{"formula": "Ga8SbAs7", "sg": "F-43m", "case": "interstitial Sb, in the growth that favours it most", "xc": "r2SCAN with HSE06 band edges", "ΔHf (EF = E_VBM + Eg/2) [eV]": 3.83}
{"formula": "Ni4AuS8", "sg": "F-43m", "xc": "r²SCAN", "CIELAB lightness": 74, "CIE a*": 5, "b* (CIELAB color)": 6, "colour coordinate C* (CIELAB)": 7}
{"formula": "CdSnSbP", "sg": "I2_12_12_1", "xc": "r2SCAN + spin-orbit coupling", "remark": "The undoped crystal's own electrons and holes change the coefficient by 10 μV/K or more up to 10¹⁸ per cm³ at 300 K, up to 10¹⁹ at 600 K and up to 10²⁰ at 900 K, and the second set's often at heavier doping and lower temperature too. Those values, of which some even have their sign reversed, hang on the gap, and on giving electrons and holes the same relaxation time. r2SCAN usually makes a gap too narrow. HSE06 gives these bands a gap of 0.28 eV", "S (undoped, 300 K) [uV/K]": -75, "S (undoped, 600 K) [uV/K]": -65, "S (undoped, 900 K) [uV/K]": -72}
{"formula": "Eu(SO4)(OH)", "sg": "P2_1/c", "xc": "r²SCAN", "me* [m_e]": 30.00}
{"formula": "CdZn7Se8", "sg": "F-43m", "case": "selenium interstitial (Se_i)", "xc": "r2SCAN with HSE06 band edges", "ZPL energy for electron capture by the +1 charge state [eV]": 1.81, "structural relaxation energy after a defect of charge +1 captures an electron [eV]": 0.30, "avg. phonon energy (e⁻ capture at q = +1) [meV]": 23, "S (Huang–Rhys, lower bound) for e⁻ capture at q = +1": 12.7, "classical nonradiative multiphonon (NMP) barrier for electron capture in charge state +1 [eV]": 1.94, "Eem (radiative e⁻ capture, initial charge +1) [eV]": 1.51}
{"formula": "La2Au6Zn", "sg": "P-3m1", "xc": "HSE", "average volume per atom [Å³/atom]": 21.8}
{"formula": "BaAg2Ga6", "sg": "Immm", "xc": "r²SCAN", "absorptive part of the interband relative permittivity at 0.5 eV": 31, "absorptive part of the interband relative permittivity at 0.75 eV": 27, "absorptive part of the interband relative permittivity at 1 eV": 26, "absorptive part of the interband relative permittivity at 1.25 eV": 25, "absorptive part of the interband relative permittivity at 1.5 eV": 27, "absorptive part of the interband relative permittivity at 2 eV": 30}
{"formula": "Li2Si2O5", "sg": "Ccc2", "xc": "HSE", "remark": "without LO-TO splitting", "maximum zone-center phonon frequency (no LO-TO splitting) [cm⁻¹]": 1180}
{"formula": "YAlO3", "sg": "Imma", "xc": "r2SCAN+D3(BJ)-ATM", "static dielectric constant": 21.6, "experiment": "YAlO3 (phase not stated): static permittivity 16 (77 K, at 10 GHz)"}
{"formula": "Pt3RhCu2Al6", "sg": "I4mm", "xc": "GGA-PBEsol", "electronic density of states near the Fermi level (within about 0.4 eV) [states/eV per atom]": 0.348, "maximum phonon frequency at Γ (simulation cell) [cm⁻¹]": 342.4}
{"formula": "Tl3CaHgTa3O14", "sg": "C2/c", "xc": "r2SCAN+rVV10", "mass per unit volume [g cm⁻³]": 9.31, "cohesion energy [eV atom⁻¹]": 5.59}
{"formula": "Ba3Bi2O6", "sg": "I4/mmm", "xc": "r2SCAN + spin-orbit coupling", "remark": "The undoped crystal's own electrons and holes change the coefficient by 10 μV/K or more up to 10¹⁸ per cm³ at 600 K and up to 10¹⁹ at 900 K, and the second set's often at heavier doping and lower temperature too. Those values hang on the gap, and on giving electrons and holes the same relaxation time. r2SCAN usually makes a gap too narrow. HSE06 gives these bands a gap of 1.00 eV", "intrinsic thermopower at 600 K with a scattering rate proportional to the density of states [uV/K]": 567, "intrinsic thermopower at 900 K with a scattering rate proportional to the density of states [uV/K]": 391}
{"formula": "Ti2Co5SiB2", "sg": "P4/mbm", "xc": "r²SCAN", "saturation magnetic polarisation Js [T]": 0.34, "spin polarization P at the Fermi energy [%]": 99}
{"formula": "BN", "sg": "F-43m", "case": "+0.75% shear strain between [110] and [001]", "xc": "r²SCAN", "frequency of the lowest Γ-point optical mode (negative values denote imaginary frequencies) [cm⁻¹]": 1030, "mean phonon thermal conductivity κph at a temperature of 300 K [W m-1 K-1]": 815.2, "mean κ_lat of the monoisotopic crystal at room temperature [W m-1 K-1]": 1822, "experiment": "unstrained BN (zinc blende, F-43m): thermal conductivity 7.4 W/(cm K) (300 K, highest experimentally achieved)"}
{"formula": "C40H24F4N2O8Rh2", "sg": "P-1", "xc": "r2SCAN+rVV10 shifted to the HSE06 gap", "RI at 589 nm (vibration direction 35° from b)": 1.71, "refractive index at 589 nm at 25° to the c axis": 1.92, "real part of the refractive index at 589 nm with the electric field 3° off the a axis": 3.40}
{"formula": "MgCdGe2P4(110)", "sg": "I-4", "case": "P termination above MgGe, from the bulk band edges", "xc": "HSE", "surface ionization energy [eV]": 5.64}
{"formula": "CsNaNpBr6", "sg": "P-31c", "xc": "r2SCAN+U", "Bader volume averaged over Cs sites [Å³]": 40.7, "Bader volume averaged over Na sites [Å³]": 9.8, "Bader volume averaged over Np sites [Å³]": 19.6, "Bader volume averaged over Br sites [Å³]": 43.7}
{"formula": "Na2FeI4", "sg": "Amm2", "xc": "r2SCAN+U+rVV10", "formation energy [eV atom⁻¹]": -0.93}
{"formula": "a-Sb0.24Te0.76", "xc": "a learned potential", "ρ_mass [g cm⁻³]": 6.071, "number density n [atoms/nm³]": 28.969, "⟨r⟩": 3.126}
{"formula": "FePd3Au2", "sg": "Cmmm", "xc": "r²SCAN", "saturation magnetic polarisation Js [T]": 0.53, "spin polarization P at the Fermi energy [%]": -44}
{"formula": "Na5MoO5", "sg": "C2/m", "xc": "r2SCAN+U", "dNN(Mo–O) [Å]": 1.90, "dNN(Na–O) [Å]": 2.23}
{"formula": "SrZrO3", "sg": "Pnma", "xc": "GGA-PBEsol", "average electronic part of the relative permittivity": 4.667, "long-wavelength refractive index n∞ averaged over polarisation directions": 2.160}
{"formula": "TaVN2", "sg": "Cmc2_1", "xc": "PET-OMat-S (machine-learned potential)", "formation energy [eV atom⁻¹]": -1.21}
{"formula": "Sc4SnS2", "sg": "I4_1/amd", "xc": "r2SCAN+rVV10", "shear modulus G [GPa]": 44, "Young's modulus E [GPa]": 112}
{"formula": "CsBaBi", "sg": "Pnma", "xc": "DD-r2SCANH with spin-orbit coupling", "calculated VBM–CBM gap [eV]": 1.51}
{"formula": "CrO3", "sg": "Ama2", "case": "arsenic incorporated on the chromium sublattice (As_Cr), in equilibrium with the competing phases the host would decompose into", "xc": "r2SCAN+rVV10 with HSE06 band edges", "charge-state +1 formation energy (EF at the VB maximum) [eV]": 0.31, "charge-state 0 formation energy (EF at the VB maximum) [eV]": 1.91, "charge-state -1 formation energy (EF at the VB maximum) [eV]": 3.95}
{"formula": "HfZr3Br8", "sg": "R3m", "case": "in the HfZr3Cl8 lattice", "xc": "rVV10", "frequency of the lowest Γ-point optical mode (negative values denote imaginary frequencies) [cm⁻¹]": 105.8}
{"formula": "C40 TiSi2", "sg": "P6222", "case": "(10-10) surface", "xc": "r²SCAN", "γ_surf [J/m2]": 1.92}
{"formula": "Mo4GaAlC2", "sg": "P-6m2", "xc": "r²SCAN", "N_4d(EF) of Mo in states/(eV·Mo atom)": 0.85, "N_4s(EF) of Ga in states/(eV·Ga atom)": 0.15, "N_4p(EF) of Ga in states/(eV·Ga atom)": 0.17, "N_3p(EF) of Al in states/(eV·Al atom)": 0.16, "N_2p(EF) of C in states/(eV·C atom)": 0.13}
{"formula": "K2Ti2Se5", "sg": "C2/c", "xc": "r2SCAN+rVV10", "Bader volume averaged over K sites [Å³]": 20.9, "Bader volume averaged over Ti sites [Å³]": 10.6, "Bader volume averaged over Se sites [Å³]": 35.7}
{"formula": "Sr2CuO2Se", "sg": "P4/mmm", "xc": "r²SCAN", "K0 [GPa]": 80}
{"formula": "MnP-type NiSi(001)", "sg": "Pnma", "case": "nonmagnetic calculation", "xc": "r²SCAN", "γ_surf [J/m2]": 1.91}